the study of a defect (r2SCAN, against HSE06's band edges) run on wurtzite-derived BeCN2, H_i finished: defect's formation energy in mid-gap, under the growth that favours it = 4.07 eV
the study of a defect (r2SCAN, against HSE06's band edges, with one trapped carrier's self-interaction removed) run on β-BiNbO4, Mg_i finished: defect's formation energy in mid-gap, under the growth that favours it = 1.32 eV, interstitial's formation energy in mid-gap, from its element = -2.49 eV